DFT results

Task: estimate the PBE result for rock-salt CrN (space group Fm-3m) (remark: not the ground state; doubtful).
Answer: cell volume V (Z = 4) 71.19 Å³ and volume per atom 8.899 Å³

Q: What does PBE give for orthorhombic O6SbSn2V (space group Amm2)?
A: The unit-cell volume (20 atoms) is 360.1 Å³ and the volume per atom is 18.01 Å³.

Q: What does r²SCAN give for tetragonal BiNaS2 (space group I41/amd)?
A: The volume of the conventional unit cell is 373.2 Å³, the number of formula units Z is 4 and the volume per atom is 23.32 Å³.

Q: What does r²SCAN give for Ag2AuF (space group P4/mmm)?
A: The volume of the conventional unit cell is 61.08 Å³, the number of atoms in the cell is 4 and the volume per atom is 15.27 Å³.